compound; symmetry; method; remark; E_form [eV per atom]
monoclinic InRhO₄H₂; Pm; r2SCAN+rVV10; -; -1.3
rhombohedral Ni₄Co₃; R3; OFR2; doubtful: it includes the strain energy of another functional's geometry; 0.0
orthorhombic MnCa₄N₄; Pnma; r²SCAN; -; -1.0
orthorhombic UKSe₃; Pnma; r2SCAN+rVV10; -; -1.4
tetragonal Ni₆GeSi; P4/mmm; r²SCAN; -; -0.3
orthorhombic AlCr₃B₄; Pmmm; r²SCAN; -; -0.4
RbBr2; I4/mmm; GGA-PBEsol; -; -1.4
zinc-blende BeSe; F-43m; BLYP; -; -0.9